Computed values

We ran r²SCAN with HSE06 band edges on crystalline NbTaN2 on an a-Al2O3 substrate, interfacial oxygen 7 nm⁻² (remark: a learned potential made the glass; doubtful) and found that its hole barrier is 2.604 eV.

We ran r²SCAN+rVV10 on Ba3Ga2Se6 in C2/c, monoclinic and found that its electrons per atom (filled shells, Ba 5p) is 6.0, its band centre from the valence band top (filled shells, Ba 5p) is -12.53 eV, its electrons per atom (filled shells, Ga 4s) is 1.0, its band centre from the valence band top (filled shells, Ga 4s) is -7.04 eV, its electrons per atom (filled shells, Ga 4p) is 1.8 and its electrons per atom (filled shells, Se 4p) is 5.0.

We ran r²SCAN and r²SCAN+rVV10 on LaTaS4 in I41/amd, tetragonal (remark: has imaginary modes) and found that its electronic permittivity is 5.74, its refractive index is 2.40, its birefringence is 0.250, its reflectance below the gap is 0.169, its electronic polarisability is 24.6 Å³ per formula unit and its highest polar longitudinal frequency is 472 cm-1.

When Ge2V2O7(111) in C2/c, monoclinic is calculated with r²SCAN+U, the surface energy is 0.8 J/m².

We ran r²SCAN+rVV10 on monolayer MoSi2N4 on graphite and found that its unrelaxed work of separation is 0.364 J/m², its spacing is 3.29 Å, its work function of the contact is 4.31 eV and its change of vacuum level on adding the sheet is 0.145 eV.

We ran HSE06 hybrid DFT on L12 CrPd3 in Pm-3m (-1.5% uniaxial strain along [001]) (remark: doubtful) and found that its energy relative to the unstrained cell is -2.997 meV/atom and its uniaxial stress, positive in tension is 0.544 GPa.

We ran r2SCAN meta-GGA on Au4InSb in Cm, monoclinic and found that its elastic constant (C11) is 125 GPa, its elastic constant (C12) is 107 GPa, its elastic constant (C13) is 71.6 GPa, its elastic constant (C22) is 129 GPa, its elastic constant (C23) is 75.5 GPa and its elastic constant (C33) is 93.8 GPa.

When MgPd3Au2 in P-62m is calculated with r2SCAN meta-GGA, the quadrupole coupling size (Pd) is 18.2 MHz and the highest NQR line (Pd) is 5.41 MHz.